Within r²SCAN+U, LaMn3Rh4O12 (Im-3) is found to have a net moment of 0.00 μB/atom.
The point defect In(Ti) in amorphous Sr–Ti–O (20 at.% Sr, 20 at.% Ti and 60 at.% O) was studied in HSE06 (remark: this method failed its lab check; a learned potential made the glass; the carrier often lies away from the defect), where its standard deviation over sites of the transition level above valence band (-1/-2) equals 0.32 eV.
indium(III) antimonide (Cmcm) (biaxial ε∥ = +1.2%, (010) plane) was studied in SevenNet-0 (machine-learned potential) (remark: doubtful), where its lowest optical phonon at the zone centre (negative if imaginary) equals 12.82 cm⁻¹.
Within r²SCAN shifted to the HSE06 gap, MgZnZrO4 (Imma) is found to have a refractive index at 589 nm (along a) of 1.89, a refractive index at 589 nm (along b) of 1.96 and a refractive index at 589 nm (along c) of 1.98.